Calculated properties

[r2SCAN shifted to the HSE06 gap] RbV2IO8 (space group C2/m, no. 12): calculated offset of the absorption onset above the band gap = 0.42 eV, direct absorption onset at α = 10 μm⁻¹ = 2.98 eV, absorption coefficient at 589 nm from direct transitions = 0.00 per μm, photovoltaic efficiency limit of a 0.5 μm film from direct optical transitions = 4.3 %
[r2SCAN+rVV10 shifted to the HSE06 gap] HgAu2Te2 (space group C2/m, no. 12): calculated offset of the absorption onset above the band gap = 0.56 eV, absorption coefficient at 589 nm from direct transitions = 26 per μm, photovoltaic efficiency limit of a 0.5 μm film from direct optical transitions = 8.1 %